Calculated properties

HSE06 with spin–orbit coupling run on GaN/In₀.₁₂₅Al₀.₃₇₅Ga₀.₅N on a (10−10) GaN substrate finished: calculated bandgap of GaN = 3.222 eV, calculated bandgap of In₀.₁₂₅Al₀.₃₇₅Ga₀.₅N = 3.269 eV
HSE06 with spin–orbit coupling run on Si0.3125Ge0.6875/Si0.53125Ge0.34375Sn0.125 on Ge(001) finished: calculated bandgap of Si₀.₃₁₂₅Ge₀.₆₈₇₅ = 0.753 eV